{"formula": "MnTa₆C₃S₆", "sg": "C2/m, monoclinic", "xc": "r2SCAN", "elastic constant C46 [GPa]": -5.9}
{"formula": "Na₂Cr₂O₇", "sg": "P1̄, triclinic", "xc": "r2SCAN", "elastic constant C24 [GPa]": -1.1, "elastic constant C25 [GPa]": -1.1, "elastic constant C26 [GPa]": 1.2, "elastic constant C34 [GPa]": 5.7, "elastic constant C35 [GPa]": -2.7, "elastic constant C36 [GPa]": -5.4}
{"formula": "ordered NiGe₀.₅Si₀.₅", "sg": "Pmc2₁, orthorhombic", "xc": "r2SCAN", "elastic constant C11 [GPa]": 216, "elastic constant C12 [GPa]": 130, "elastic constant C13 [GPa]": 159, "elastic constant C22 [GPa]": 222, "elastic constant C23 [GPa]": 105, "elastic constant C33 [GPa]": 261}
{"formula": "Ti₂Mn₄Al₃C₃", "sg": "C2/c, monoclinic", "xc": "r2SCAN", "elastic constant C44 [GPa]": 112, "elastic constant C55 [GPa]": 114, "elastic constant C66 [GPa]": 116, "elastic constant C15 [GPa]": 0.0, "elastic constant C25 [GPa]": -1.4, "elastic constant C35 [GPa]": 1.5}
{"formula": "ZnSnAsP", "sg": "I2₁2₁2₁, orthorhombic", "xc": "r2SCAN", "elastic constant C44 [GPa]": 51.6, "elastic constant C55 [GPa]": 50.9, "elastic constant C66 [GPa]": 51.9}
{"formula": "CsC₃ON₃", "sg": "P2₁/c, monoclinic", "xc": "r2SCAN", "elastic constant C11 [GPa]": 36.5, "elastic constant C12 [GPa]": 5.4, "elastic constant C13 [GPa]": 12.9, "elastic constant C22 [GPa]": 11.4, "elastic constant C23 [GPa]": 6.5, "elastic constant C33 [GPa]": 16.4}
{"formula": "MgAg₇Al₄", "sg": "P3̄m1, trigonal", "xc": "r2SCAN", "elastic constant C11 [GPa]": 174, "elastic constant C12 [GPa]": 78.3, "elastic constant C13 [GPa]": 53.2, "elastic constant C33 [GPa]": 185, "elastic constant C44 [GPa]": 27.8, "elastic constant C14 [GPa]": -29.2}
{"formula": "Sr4MnTiO8", "sg": "Cmmm", "xc": "r2SCAN+U", "elastic constant C11 [GPa]": 265, "elastic constant C12 [GPa]": 80.1, "elastic constant C13 [GPa]": 75.9, "elastic constant C22 [GPa]": 249, "elastic constant C23 [GPa]": 79.2, "elastic constant C33 [GPa]": 265}
{"formula": "C13H15N3O2S", "sg": "P-1", "xc": "r2SCAN+rVV10", "elastic constant C45 [GPa]": 2.0, "elastic constant C46 [GPa]": 2.1, "elastic constant C56 [GPa]": 0.9}
{"formula": "Rb2Y2NpSe6", "sg": "C2/m", "xc": "r2SCAN+rVV10", "elastic constant C11 [GPa]": 71.3, "elastic constant C12 [GPa]": 20.4, "elastic constant C13 [GPa]": 16.2, "elastic constant C22 [GPa]": 73.2, "elastic constant C23 [GPa]": 16.8, "elastic constant C33 [GPa]": 47.1}
{"formula": "Zr₄C₃", "sg": "C2/m, monoclinic", "xc": "r2SCAN", "elastic constant C46 [GPa]": -7.0}
{"formula": "Nb₇Ru₆B₈", "sg": "P6/m, hexagonal", "xc": "r2SCAN", "elastic constant C11 [GPa]": 517, "elastic constant C12 [GPa]": 175, "elastic constant C13 [GPa]": 204, "elastic constant C33 [GPa]": 428, "elastic constant C44 [GPa]": 200}
{"formula": "Co₃ZnN", "sg": "Pm3̄m, cubic", "xc": "r2SCAN", "elastic constant C11 [GPa]": 414, "elastic constant C12 [GPa]": 120, "elastic constant C44 [GPa]": 90.1}
{"formula": "Mn₂Fe", "sg": "I4/mmm, tetragonal", "xc": "r2SCAN", "elastic constant C11 [GPa]": 107, "elastic constant C12 [GPa]": 101, "elastic constant C13 [GPa]": 87.7, "elastic constant C33 [GPa]": 118, "elastic constant C44 [GPa]": 111, "elastic constant C66 [GPa]": 112}
{"formula": "Pt₄GaSi₃", "sg": "Pm, monoclinic", "xc": "r2SCAN", "elastic constant C46 [GPa]": 2.2}
{"formula": "Nb₂O₅", "sg": "P2₁2₁2₁, orthorhombic", "xc": "r2SCAN", "elastic constant C44 [GPa]": 49.7, "elastic constant C55 [GPa]": 51.0, "elastic constant C66 [GPa]": 24.3}